Computed values

## orthorhombic FeAsI in #31
r2SCAN results
cell volume V (6 atoms): 117.8 Å³

## orthorhombic KSe2 in #36
r2SCAN+rVV10 results
unit cell volume: 1468 Å³
number of formula units Z: 16
volume per atom: 30.58 Å³

## trigonal CoPdCu in #164
EAM (force field) results
unit-cell volume: 77.05 Å³
number of atoms in the cell: 6

## tetragonal Sc3Ir2Sn in #123
PBEsol results
volume of the conventional unit cell (Z = 1): 109.7 Å³

## tetragonal Rb3Ni4F12 in #123
r2SCAN results
volume of the conventional unit cell (Z = 1): 255.2 Å³

## tetragonal Mn2IrPd4Zn5 in #123
r2SCAN results
unit cell volume: 333.8 Å³
number of atoms in the cell: 24

## monoclinic Mo2SeS3 in #6
r2SCAN+D3(BJ) results
unit cell volume: 110.8 Å³
number of formula units Z: 1

## TlCrS2 in R3m
PBE results
volume of the conventional unit cell (hexagonal axes, 12 atoms): 264.6 Å³

## monoclinic Au2Ga2SeTe3 in #5
PBEsol results
unit cell volume: 449.8 Å³
number of formula units Z: 2

## tetragonal Cd2TeS in #123
PBE results
unit-cell volume: 99.23 Å³
number of formula units Z: 1

## monoclinic Ge2STe in #6
LDA results
volume of the conventional unit cell: 93.85 Å³
number of formula units Z: 1

## rhombohedral ordered Ga0.5Al0.5O in #166
rev-vdW-DF2 results
unit cell volume (hexagonal axes): 127.7 Å³
number of atoms in the cell: 12

## orthorhombic BaHgS2 in #26
optB86b-vdW results
volume of the unit cell: 443.5 Å³
number of formula units Z: 4

## hexagonal indium monosulfide in #194
PBEsol results
volume of the unit cell: 87.48 Å³
number of atoms in the cell: 4

## hexagonal yttrium monotelluride in #194
PBE results
conventional cell volume: 118.8 Å³
number of formula units Z: 2
volume per atom: 29.70 Å³

## tetragonal HfV4Bi9 in #85
PBE results
conventional cell volume (Z = 2): 703.4 Å³
volume per atom: 25.12 Å³

## orthorhombic Sn6SiGe3 in #44
PBEsol results
unit cell volume: 589.2 Å³
number of formula units Z: 2
volume per atom: 29.46 Å³

## tetragonal boron antimonide in #136
AM05 results
unit cell volume: 151.3 Å³
number of atoms in the cell: 8
volume per atom: 18.91 Å³

## wurtzite InAs in P63mc
PBE results
unit-cell volume: 118.6 Å³
number of formula units Z: 2

## trigonal TiNbVMoC4 in #156
r2SCAN results
unit cell volume (8 atoms): 80.80 Å³
volume per atom: 10.10 Å³

## orthorhombic Sr3Fe2O5 in #71
r2SCAN results
unit-cell volume: 287.2 Å³
number of formula units Z: 2
volume per atom: 14.36 Å³

## trigonal V3Mn8In in #156
r2SCAN results
conventional cell volume: 173.9 Å³
number of atoms in the cell: 12
volume per atom: 14.49 Å³

## monoclinic Ga5AlP5As in #8
MACE-MPA-0 (machine-learned potential) results
unit cell volume (24 atoms): 509.4 Å³

## rhombohedral CsLiClI in #160
LDA results
unit cell volume (hexagonal axes, 12 atoms): 367.4 Å³

## wurtzite cadmium telluride in #186
r2SCAN results
volume of the unit cell: 141.1 Å³
number of formula units Z: 2

## Fe2CoMn3 in P2/m
PET-OMat-S (machine-learned potential) results
remark: not the ground state
cell volume V (6 atoms): 65.48 Å³

## GeSi2O6 in C222
MACE-MPA-0 (machine-learned potential) results
unit cell volume: 267.0 Å³
number of atoms in the cell: 18
volume per atom: 14.83 Å³

## Th3Pd2Ge4 in C2/m
r2SCAN results
volume of the conventional unit cell: 396.2 Å³
number of formula units Z: 2

## Ca2Pt12Si7 in P-3
r2SCAN results
volume of the conventional unit cell: 331.6 Å³
number of atoms in the cell: 21

## rhombohedral BaIrZnIn in #160
BLYP results
conventional cell volume (hexagonal axes): 330.4 Å³
number of formula units Z: 3

## orthorhombic CsRbLi4AsP in #25
PBEsol results
cell volume V: 197.4 Å³
number of atoms in the cell: 8
volume per atom: 24.68 Å³

## orthorhombic Cl3F in #36
PBEsol+D3(BJ) results
cell volume V (Z = 4): 351.7 Å³